First-principles data

Formula, Space group, Functional, Result
RbBrF4, Amm2, DFT-r2SCAN, unit-cell volume (Z = 2) 256.4 Å³
monoclinic Ni2O(OH)3, Cm, r2SCAN+rVV10, unit cell volume 136.6 Å³; number of formula units Z 2
rhombohedral Zr6W, R-3, PET-OMat-S (machine-learned potential), "conventional cell volume (hexagonal axes, Z = 3) 461.5 Å³"
tetragonal Sr4Al6MoO16, I-4m2, DFT-r2SCAN, unit-cell volume 849.4 Å³; number of atoms in the cell 54; volume per atom 15.73 Å³
tetragonal ScPt2In, P4/mmm, optB88-vdW, conventional cell volume (4 atoms) 72.52 Å³
orthorhombic Sc4Pt5Ni2Ge2, Pbam, DFT-PBE, unit cell volume (26 atoms) 423.8 Å³
PuZn3P3, Cmcm, DFT-r2SCAN, conventional cell volume (Z = 4) 546.3 Å³
gray tin (tin), -, DFT-r2SCAN, unit-cell volume 282.1 Å³; number of atoms in the cell 8; volume per atom 35.26 Å³
trigonal Ga2AlSb3, P3m1, PBE+D3(BJ), unit cell volume 346.2 Å³; number of formula units Z 2
monoclinic Fe6InGa3Al2, Cm, DFT-PBEsol, unit-cell volume 305.0 Å³; number of formula units Z 2
hexagonal K2AuSb, P6_3/mmc, r2SCAN+rVV10, unit-cell volume 245.9 Å³; number of atoms in the cell 8; volume per atom 30.74 Å³
orthorhombic ScSi3N5, Pnma, DFT-r2SCAN, conventional cell volume 403.9 Å³; number of formula units Z 4
orthorhombic Hg2ZnSeTe2, Imm2, Stillinger-Weber (force field), unit cell volume (Z = 2) 358.0 Å³
Tl3CO3F, P63/m, DFT-r2SCAN, unit-cell volume 294.0 Å³; number of formula units Z 2; volume per atom 18.38 Å³
monoclinic C10H7ClN2O2, P2_1, r2SCAN+rVV10, unit-cell volume (44 atoms) 442.6 Å³; volume per atom 10.06 Å³
rhombohedral Hf2Al2NbN5, R-3m, r2SCAN+SOC, "cell volume V (hexagonal axes, 30 atoms) 306.3 Å³; volume per atom 10.21 Å³"